Calculated properties

Al2Si2O5(OH)4 (#1) by DFT-r2SCAN (remark: signs depend on the cell's orientation) -> second-harmonic coefficient (d13) 0.03 pm/V, second-harmonic coefficient (d11) -0.01 pm/V, second-harmonic coefficient (d31) 0.01 pm/V, second-harmonic coefficient (d23) 0.00 pm/V